First-principles data

With r2SCAN meta-GGA, we obtain for ordered Sr₀.₅Ca₀.₅Sn₃ [R3̄m] a bandwidth of hyperbolic dispersion of 0.00 eV and a mean imaginary part of the interband dielectric function from 800 to 2500 nm of 63.

With r2SCAN meta-GGA, we obtain for RhSr [P6₃/mmc] a bandwidth of hyperbolic dispersion of 0.75 eV and a mean imaginary part of the interband dielectric function from 800 to 2500 nm of 13.